CCo₂ [Pnnm] was studied in GGA-PBEsol, where its unit-cell volume equals 52.74 Å³ and its number of formula units Z equals 2.
Within PET-OMat-S (machine-learned potential), Cs₂SiTe₄Zn [I4̄2m] is found to have a unit cell volume of 619.0 Å³ and a number of formula units Z of 2.